DFT results

Task: estimate the DFT-r2SCAN result for Pd2Pt4Sn (space group P1).
Answer: N(E_F) with SOC 0.88 per eV per atom